Simulation summary

Compound, Space group, Functional, C_abs/V of a small sphere in water (400–700 nm) [μm²/μm³], C_abs/V of a small sphere in water (700–1350 nm) [μm²/μm³]
tetragonal AgSnZn, I4/mmm, r2SCAN meta-GGA, 10, 2.2
orthorhombic Ge4La3Pd2Ru2, Immm, r2SCAN meta-GGA, 16, 7.0
tetragonal Ba2Si3Zn5, P4mm, r2SCAN meta-GGA, 12, 5.8
monoclinic HfP4Pd4TiZr, Pm, r2SCAN meta-GGA, 13, 3.7
Mg5Ag6Ga, Immm, r2SCAN meta-GGA, 12, 4.0
orthorhombic AlCo2Sc, Pmma, r2SCAN meta-GGA, 14, 4.8
tetragonal CGaSc2V, P4/mmm, r2SCAN meta-GGA, 12, 3.8
WCo, P63/mmc, r2SCAN meta-GGA, 8.8, 3.1
SrIr2Zn3, Cmcm, r2SCAN meta-GGA, 24, 6.5
rhombohedral Al4Co3, R-3m, r2SCAN meta-GGA, 23, 6.5
orthorhombic Cu3PdY3, Imm2, r2SCAN meta-GGA, 26, 4.4
trigonal CCrGaTa, P-3m1, r2SCAN meta-GGA, 11, 4.3
cubic CuMgPtTi, F-43m, r2SCAN meta-GGA, 19, 5.0
hexagonal GeInRh, P-62m, r2SCAN meta-GGA, 17, 4.5
orthorhombic As4Ba2Cu3, Ibam, r2SCAN meta-GGA, 12, 5.3
rhombohedral Ag2Au3F6, R-3c, r2SCAN meta-GGA, 4.5, 15
tetragonal AcIn2Mg6, P4/mmm, r2SCAN meta-GGA, 11, 3.1
rhombohedral Ir9Sc2Sr, R-3m, r2SCAN meta-GGA, 11, 3.0
orthorhombic TaTe4W, Pmn2_1, r2SCAN+rVV10, 9.9, 6.0
V2MoFe, P4/mmm, r2SCAN meta-GGA, 8.9, 3.9
tetragonal CuNi2Ta, I4/mmm, r2SCAN meta-GGA, 9.1, 3.9
hexagonal CaCdPb, P-62m, r2SCAN meta-GGA, 12, 2.4
tetragonal Pd3PtSi4Y2, P-4m2, r2SCAN meta-GGA, 22, 7.3
monoclinic C4NbTaTi2, P2/m, r2SCAN meta-GGA, 11, 12